First-principles data

Task: estimate the vdW-DF2 result for BaCu2Al [R-3m].
Answer: volume of the conventional unit cell (hexagonal axes, 12 atoms) 298.8 Å³

Q: What does MS1 give for Ba2CuAu [R3m]?
A: The conventional cell volume (hexagonal axes, 12 atoms) is 458.9 Å³.

Task: estimate the PET-MAD-S 1.6 (machine-learned potential) result for CuAu-ordered InGaP2.
Answer: volume of the unit cell 91.47 Å³ and number of formula units Z 1

Q: What does MACE-MPA-0 (machine-learned potential) give for Sc5Pb3 [P6_3/mcm]?
A: The conventional cell volume (16 atoms) is 396.3 Å³ and the volume per atom is 24.77 Å³.